Compound, Space group, System, Functional, Mean isomer shift δ with respect to CaSnO3 or SnO2 [mm/s]
monoclinic Ba2ZnSn2 intermetallic, "C2/m, #12", 119Sn nuclear gamma resonance (NGR) spectrum, DFT-r2SCAN, 1.97
monoclinic LaPtAuSn2 intermetallic, "P2_1/m, #11", 119Sn nuclear gamma resonance (NGR) spectrum, DFT-r2SCAN, 1.66
tetragonal Pd15Sn4Bi intermetallic, "P4/mmm, #123", 119Sn nuclear gamma resonance (NGR) spectrum, DFT-r2SCAN, 1.70
orthorhombic ScZn2Sn2 intermetallic, "Cmcm, #63", 119Sn nuclear gamma resonance (NGR) spectrum, DFT-r2SCAN, 2.15